Calculated properties

r2SCAN predicts that tetragonal MgPd6As (space group P4/mmm) has a nearest-neighbour Mg–Pd distance of 2.76 angstrom, a nearest-neighbour Pd–As distance of 2.76 angstrom and a shortest Pd–Pd bond length of 2.76 angstrom.
PET-OMAD-S (machine-learned potential) gives Hg2Zn2S3Te (space group P3m1) a frequency of the lowest Γ-point optical mode (negative values denote imaginary frequencies) of 20.34 cm⁻¹.
r²SCAN+rVV10 predicts that Ag3NbSe2S2 (space group Cmm2) has a hole mass parallel to the c-axis of 0.81 m_e, an effective hole mass parallel to a of 0.84 m_e and a hole effective mass along the b axis of 0.85 m_e.
r²SCAN+rVV10 predicts that amorphous Zn69In24W7 oxide (remark: a learned potential made the glass) has a harmonic specific heat at 100 K of 0.205 J g⁻¹ K⁻¹, a harmonic specific heat at 150 K of 0.287 J g⁻¹ K⁻¹, a harmonic specific heat at 200 K of 0.349 J g⁻¹ K⁻¹, a harmonic specific heat at 250 K of 0.393 J g⁻¹ K⁻¹, a harmonic specific heat at 300 K of 0.425 J g⁻¹ K⁻¹ and a harmonic specific heat at 400 K of 0.464 J g⁻¹ K⁻¹.
r²SCAN with HSE06 band edges predicts that a N-for-O substitution (NO) in hexagonal YScO3 (space group P63cm) (Wyckoff site 4b, x = 1/3, y = 2/3, z = 0.25) has an emission FWHM at 300 K for electron capture in charge state 0 of 0.70 eV.
r²SCAN+rVV10 predicts that trigonal NaCaRuCl6 (space group P-31c) has an EFG Vzz (Na) of -0.054 ×10²¹ V/m², a Na quadrupolar asymmetry parameter ηQ of 0.02, a magnitude of CQ(Na) of 0.137 MHz, a position of the highest-frequency peak in the sodium NQR spectrum of 0.068 MHz, an EFG Vzz (Ca) of 1.38 ×10²¹ V/m² and a Ca quadrupolar asymmetry parameter ηQ of 0.00.
r2SCAN predicts that monoclinic Ag5Cu3(PO4)4 (space group C2/c) has a nearest-neighbour P–O distance of 1.52 angstrom, a nearest-neighbour Cu–O distance of 1.91 angstrom and a nearest-neighbour Ag–O distance of 2.21 angstrom.
PBEsol gives orthorhombic YSc2GaN4 (space group Pmmm) an atomic volume of 11.6 Å³ per atom.
r²SCAN+rVV10 predicts that SrZr2Se4 (space group Cmcm) has a formation energy from the elements of -1.75 eV atom⁻¹.
r²SCAN+rVV10 with HSE06 band edges predicts that cubic ZnS (110) on SrTiO3 (110), fit 4 has a VBO (ZnS relative to SrTiO3) of 1.50 eV and a CBO (ZnS relative to SrTiO3) of 1.57 eV.
r2SCAN predicts that LaB3O6 (space group C2/c) has a density ρ of 4.20 g cm⁻³, an energy relative to the most stable decomposition products of 7 meV/atom and a cohesion energy of 6.93 eV atom⁻¹. Experiment gives it a density of 4.2 g/cm³ (single crystal, X-ray density, X-ray diffraction).
at 0 K, r²SCAN gives tetragonal ZnBeTe2 (space group P-4m2) a max. clamped EO coefficient rij of 1.89 pm/V, a highest ratio of constant-strain n³r to relative permittivity along the field of 3.99 pm/V and a constant-strain EO figure of merit n³r in the most favorable direction of 37.8 pm/V.